First-principles data

[DD-r2SCANH with spin-orbit coupling] reidite-type HfSiO4: smallest vertical gap relative to the band gap E_g, both from DD-r2SCANH = 0.15 eV
[DD-r2SCANH with spin-orbit coupling] K2(IO3)(NO3) in R3: smallest vertical gap relative to the band gap E_g, both from DD-r2SCANH = 0.02 eV
[DD-r2SCANH with spin-orbit coupling] LiLuMgN2 in P3m1: smallest vertical gap relative to the band gap E_g, both from DD-r2SCANH = 0.75 eV
[DD-r2SCANH with spin-orbit coupling] AgBS3 in P21/c: smallest vertical gap relative to the band gap E_g, both from DD-r2SCANH = 0.12 eV
[DD-r2SCANH with spin-orbit coupling] Ba2SrCl6 in P-3m1: smallest vertical gap relative to the band gap E_g, both from DD-r2SCANH = 0.06 eV
[DD-r2SCANH with spin-orbit coupling] AlOBr in Pmmn: smallest vertical gap relative to the band gap E_g, both from DD-r2SCANH = 0.23 eV
[DD-r2SCANH] KCl3 in P21: smallest vertical gap relative to the band gap E_g, both from DD-r2SCANH = 0.11 eV
[DD-r2SCANH with spin-orbit coupling] ilmenite-type TiSnO3 in R-3: smallest vertical gap relative to the band gap E_g, both from DD-r2SCANH = 0.40 eV
[DD-r2SCANH with spin-orbit coupling] MoP2Se2 in P63/mmc: smallest vertical gap relative to the band gap E_g, both from DD-r2SCANH = 0.70 eV
[DD-r2SCANH with spin-orbit coupling] Sr2Sb2O2S3 in P2/c: smallest vertical gap relative to the band gap E_g, both from DD-r2SCANH = 0.01 eV
[DD-r2SCANH with spin-orbit coupling] LuAcO3 in I4/mcm: smallest vertical gap relative to the band gap E_g, both from DD-r2SCANH = 0.00 eV
[DD-r2SCANH with spin-orbit coupling] NbOCl3·H2O in P21/m: smallest vertical gap relative to the band gap E_g, both from DD-r2SCANH = 0.09 eV
[DD-r2SCANH with spin-orbit coupling] CuInSnSe4 in I-4: smallest vertical gap relative to the band gap E_g, both from DD-r2SCANH = 0.00 eV
[DD-r2SCANH with spin-orbit coupling] LiYS2 in R-3m: smallest vertical gap relative to the band gap E_g, both from DD-r2SCANH = 1.14 eV
[DD-r2SCANH with spin-orbit coupling] Lu2MgTiO6 in P21/c: smallest vertical gap relative to the band gap E_g, both from DD-r2SCANH = 0.15 eV
[DD-r2SCANH with spin-orbit coupling] ScTeBr in Pmmn: smallest vertical gap relative to the band gap E_g, both from DD-r2SCANH = 0.11 eV
[DD-r2SCANH with spin-orbit coupling] Li4TiGeO6 in Cm: smallest vertical gap relative to the band gap E_g, both from DD-r2SCANH = 0.02 eV
[DD-r2SCANH with spin-orbit coupling] Zn2(NH2)F3 in Cm: smallest vertical gap relative to the band gap E_g, both from DD-r2SCANH = 0.06 eV
[DD-r2SCANH with spin-orbit coupling] NaZrMnH6 in F-43m: smallest vertical gap relative to the band gap E_g, both from DD-r2SCANH = 0.33 eV
[DD-r2SCANH with spin-orbit coupling] YAuO2 in P63/mmc: smallest vertical gap relative to the band gap E_g, both from DD-r2SCANH = 0.00 eV
[DD-r2SCANH with spin-orbit coupling] Sr2Sb2O2Se3 in C2/c: smallest vertical gap relative to the band gap E_g, both from DD-r2SCANH = 0.01 eV
[DD-r2SCANH with spin-orbit coupling] SnBrCl in Pnma: smallest vertical gap relative to the band gap E_g, both from DD-r2SCANH = 0.00 eV
[DD-r2SCANH with spin-orbit coupling] NaSb(CO3)2 in R-3: smallest vertical gap relative to the band gap E_g, both from DD-r2SCANH = 0.05 eV
[DD-r2SCANH] LiMg3(PO4)(P2O7) in Pnma: smallest vertical gap relative to the band gap E_g, both from DD-r2SCANH = 0.00 eV
[DD-r2SCANH with spin-orbit coupling] La2Se3 in P-3m1: smallest vertical gap relative to the band gap E_g, both from DD-r2SCANH = 0.04 eV
[DD-r2SCANH with spin-orbit coupling] Cs2Ba3GeCl4 in Immm: smallest vertical gap relative to the band gap E_g, both from DD-r2SCANH = 0.00 eV
[DD-r2SCANH with spin-orbit coupling] SrCdSbH in P3m1: smallest vertical gap relative to the band gap E_g, both from DD-r2SCANH = 0.17 eV
[DD-r2SCANH with spin-orbit coupling] MoO3·H2O in Cm: smallest vertical gap relative to the band gap E_g, both from DD-r2SCANH = 1.21 eV
[DD-r2SCANH with spin-orbit coupling] AgCuS in Cmcm: smallest vertical gap relative to the band gap E_g, both from DD-r2SCANH = 0.25 eV
[DD-r2SCANH] NaAlS2 in R-3m: smallest vertical gap relative to the band gap E_g, both from DD-r2SCANH = 0.55 eV
[DD-r2SCANH with spin-orbit coupling] RbCaSb in P4/nmm: smallest vertical gap relative to the band gap E_g, both from DD-r2SCANH = 0.05 eV
[DD-r2SCANH with spin-orbit coupling] K2W2O7 in P21/c: smallest vertical gap relative to the band gap E_g, both from DD-r2SCANH = 0.62 eV